Simulation summary

* IGZO (R3m), P = 4 GPa: DSH theoretical smallest direct gap 4.268 eV [experimental value: InGaZnO4 (R-3m) at ambient pressure: band gap = 3.5 eV (single crystal)]
* Bi2CuSnSe5 (Cmc21), 119Sn Mössbauer spectrum: r2SCAN+rVV10 isomer shift against CaSnO3 or SnO2 (Sn) 2.82 mm/s, quadrupole splitting (Sn) -0.28 mm/s, field gradient Vzz (Sn) 3.31 ×10²¹ V/m², field gradient's asymmetry (Sn) 0.19
* Zn2AsN3 (Imm2): the Wannier-Mott model (on r2SCAN's masses and permittivity) (remark: by the Wannier-Mott model) theoretical binding energy of the exciton that the optical gap counts 0.04 eV
* ordered Mg0.5Hg0.5Se (P3m1): HSE06 lowest optical phonon at the zone centre (negative if imaginary) 22.64 cm⁻¹
* Mn3Fe2Co2 (R3m), -0.5% biaxial strain in the (0001) plane: BEEF-vdW density of states within about 0.2 eV of the Fermi level 1.527 states/eV per atom
* AcK2Se4Y (P2/m): r2SCAN+rVV10 electrons per atom (filled shells, Se 4p) 4.9, band centre from the valence band top (filled shells, Se 4p) -1.23 eV
* C2Mn2Sc (Fddd): r2SCAN magnetic moment 0.50 μB/atom
* AgClF2 (P-1): r2SCAN+rVV10 magnetic moment 0.00 μB/atom